| crystal | space group | functional | remark | result |
|---|---|---|---|---|
| BiBr6CaRb | #149 | r²SCAN+rVV10 | - | cell volume V 342.4 Å³; number of atoms in the cell 9; volume per atom 38.04 Å³ |
| AgScY2 | #99 | DFT-r2SCAN | - | cell volume V (4 atoms) 106.8 Å³ |
| B5Ca2Os3 | #5 | DFT-r2SCAN | - | cell volume V 279.4 Å³; number of formula units Z 2 |
| CaCdGe | #189 | MACE-MPA-0 (machine-learned potential) | - | cell volume V 210.4 Å³; number of formula units Z 3 |
| MoRuTi6 | #139 | DFT-r2SCAN | - | cell volume V (16 atoms) 260.6 Å³ |
| Cu2NaO2 | #62 | DFT-r2SCAN | - | cell volume V (Z = 4) 236.6 Å³ |
| IrRh2Co4 | Imm2 | DFT-r2SCAN | doubtful | cell volume V 174.1 Å³; number of formula units Z 2; volume per atom 12.44 Å³ |
| Al4PAs3 | Pmm2 | DFT-PBEsol | - | cell volume V 178.6 Å³; number of formula units Z 1; volume per atom 22.32 Å³ |